Simulation summary

According to r²SCAN, AgAuPdSc (I-4m2) has a mean Bader charge on scandium atoms of 1.66 e, a mean Bader charge on palladium atoms of -0.55 e, a mean Bader charge on silver atoms of -0.27 e and a mean Bader charge on gold atoms of -0.84 e.

At the r²SCAN level, YZrCu4 (Pmmm) shows a CIE 1976 lightness of 83, a CIE 1976 a* coordinate of 4, a b* of 18 and a CIELAB chroma C* of 18.

At the r²SCAN level, CrMgZr (P4/nmm) shows a Cr–Cr nearest-neighbor distance of 2.54 Å, a closest Zr–Cr contact distance of 2.89 Å and a Mg–Mg nearest-neighbor distance of 3.04 Å.

At the r²SCAN level, BIrPd (P21/m) shows a CIE 1976 lightness of 77, a CIE 1976 a* coordinate of 0.00, a b* of 6 and a CIELAB chroma C* of 6.

According to r2SCAN with spin–orbit coupling, CuIrS4Si (Imma) (remark: The undoped crystal's own electrons and holes change the coefficient by 10 μV/K or more up to 10¹⁸ per cm³ at 900 K, and the second set's often at heavier doping and lower temperature too. Those values hang on the gap, and on giving electrons and holes the same relaxation time. r2SCAN usually makes a gap too narrow. HSE06 gives these bands a gap of 2.05 eV) has a Seebeck coefficient at zero doping and T = 900 K of -468 μV K⁻¹.

According to r2SCAN with spin–orbit coupling, AuLaS2 (C2/m) has a r2SCAN-calculated gap including spin-orbit effects of 1.60 eV.

According to PET-OMAD-S (machine-learned potential), RuTe2 (Pa-3) has a bulk modulus K of 113 GPa.

At the r2SCAN with HSE06 band edges level, nitrogen at the oxygen position (N_O) in BaO2Se2SrZn2 (P3m1) (1c site (2/3, 1/3, 0.93)) shows a donor level (+/0) above Ev of 0.56 eV, a donor ionization energy (+/0) of 2.58 eV, an acceptor ionization energy (0/-) of 1.83 eV and an acceptor level (0/-) below Ec of 1.30 eV.

According to HSE06, CoIr2Ni3Pd2Si4 (Amm2) (remark: doubtful: it includes the strain energy of another functional's geometry) has an E − E(Fmm2 ordering) of 6.209 meV per atom.

According to HSE06 with spin–orbit coupling, orthorhombic BaSi2 has a Seebeck coefficient along a at zero doping and T = 600 K of 610 μV K⁻¹, a Seebeck coefficient along a at zero doping and T = 900 K of 396 μV K⁻¹, a thermopower S (undoped, b direction, 600 K) of -386 μV K⁻¹, a thermopower S (undoped, b direction, 900 K) of -463 μV K⁻¹, a Seebeck coefficient along c at zero doping and T = 600 K of -239 μV K⁻¹ and a Seebeck coefficient along c at zero doping and T = 900 K of -290 μV K⁻¹.

According to r²SCAN, Al3Ni2 (Immm) (-1% biaxial strain parallel to (100)) has a V/N of 12.9 Å^3/atom.

At the r2SCANh level, Lu5O14Rb3Ta2 (Cmcm) shows a magnetic moment per atom of 0.00 μB/atom.